First-principles data

DFT (PBEsol) gives Ta7Ge (space group Pm-3) (on the lattice of V7Ge) a theoretical bandgap energy of 0.0 eV.